DFT results

Mg2GaSbN4 [Pmn21, orthorhombic] | r²SCAN | Vzz at the Mg nucleus: -0.86 ×10²¹ V/m² | ηQ(Mg): 0.40 | magnitude of the Mg quadrupole coupling constant: 4.13 MHz | highest nuclear quadrupole resonance frequency of magnesium: 1.20 MHz | Vzz at the Ga nucleus: 1.46 ×10²¹ V/m² | ηQ(Ga): 0.33
C20H22CuN4O8 [P-1, triclinic] | r2SCAN+rVV10 | Vzz at the Cu nucleus: -13.0 ×10²¹ V/m² | ηQ(Cu): 0.04 | magnitude of the Cu quadrupole coupling constant: 69.2 MHz | highest nuclear quadrupole resonance frequency of copper: 34.6 MHz